Crystal & Symmetry & Case & Functional & Result \\
\hline
In₂PdRh₃Y₂ & P3m1 & neutral Pd interstitial, 32-atom cell, μi = μi(pure element) & DFT (PBEsol) & formation energy E_f -0.79 eV \\
Pt₃Ge & I4/mcm & - & r2SCAN meta-GGA & E_form -0.31 eV/atom \\
Ba3Ru2O10 & P-1 & - & r2SCAN meta-GGA & volume per atom 15.3 Å3/atom \\
orthorhombic PtGeSe(010)/cubic PbS(100) heterojunction & - & - & r²SCAN+rVV10 with HSE06 band edges & hole barrier from PtGeSe into PbS -0.952 eV; electron barrier from PbS into PtGeSe -0.498 eV \\
h-BN & P6₃/mmc & Si on the N site & r²SCAN+rVV10 with HSE06 band edges & unpaired-electron count n_unp at a net charge of +3 0.00; unpaired-electron count n_unp at a net charge of +1 0.00; unpaired-electron count n_unp at a net charge of 0 1; unpaired-electron count n_unp at a net charge of -1 0.00 \\
BaTi2TeO8 & C2/m & - & r²SCAN shifted to the HSE06 gap & static refractive index n(0) 1.82; ε∞ 3.33; real refractive index (589 nm) 1.86; zero-frequency electronic birefringence Δn(0) 0.145; birefringence Δn at 589 nm 0.155; Abbe number Vd 37 \\
ErAsSe & Pnma & - & r2SCAN meta-GGA & L* 73; colour parameter a* -2; b* 14; C* 14 \\
Ga₂InLa₆ & Immm & - & r2SCAN meta-GGA & volume per atom 32.8 Å3/atom \\
Na4H4TeSSe2 & Cm & - & HSE12s & theoretical band gap 3.55 eV \\
Zn₃TeSe₂ & Cc & Te interstitial & r²SCAN+rVV10 with HSE06 band edges & unpaired-electron count n_unp at a net charge of +2 0.00; unpaired-electron count n_unp at a net charge of +1 1; unpaired-electron count n_unp at a net charge of 0 0.00 \\
GaAl2N3 & I-4m2 & +1.6% uniaxial strain along [100] & r2SCAN meta-GGA & c-axis lattice parameter 13.08 Å; ρ_calc 4.235 g cm⁻³; average nearest-neighbor distance 1.904 Å; minimum first-shell distance around Ga 1.950 Å; maximum distance from Ga to its first-shell neighbors 1.957 Å; mean strain normal to the load axis -0.395 % \\
ordered Ga₀.₇₅Al₀.₂₅Sb & P-43m & holes & HSE06 + SOC & Seebeck coefficient S at T = 600 K and doping concentration 1e+18 cm⁻³ 494 uV/K; Seebeck coefficient S at T = 600 K and doping concentration 1e+19 cm⁻³ 300 uV/K; Seebeck coefficient S at T = 600 K and doping concentration 1e+20 cm⁻³ 132 uV/K \\